Computed values

Calculations on La2CuFeO6 (P21/c) with r²SCAN+U yield a volume of the conventional unit cell of 236.6 Å³ and a number of atoms in the cell of 20.
Calculations on Sr₂CdSb₂ (Cmc2₁) with PBEsol yield a volume of the conventional unit cell (Z = 4) of 651.8 Å³.
Calculations on Mg₄NiGa (I422) with PBEsol yield a cell volume V of 216.4 Å³, a number of atoms in the cell of 12 and a volume per atom of 18.04 Å³.
With PBEsol, we obtain for Ir4Sb4SeS3 (R3) a unit cell volume (hexagonal axes) of 669.7 Å³ and a number of atoms in the cell of 36.
Calculations on Mg2Ga (P-62m) with r2SCAN yield a unit cell volume of 177.7 Å³ and a number of formula units Z of 3.
With PBE, we obtain for CsRbI₂ (R3̄m) a cell volume V (hexagonal axes) of 677.0 Å³ and a number of formula units Z of 3.
With r2SCAN, we obtain for CaCuP (P63/mmc) a conventional cell volume of 110.3 Å³ and a number of atoms in the cell of 6.
With r2SCAN, we obtain for Pd₃PtGa₄ (R3) a volume of the unit cell (hexagonal axes, 24 atoms) of 355.0 Å³.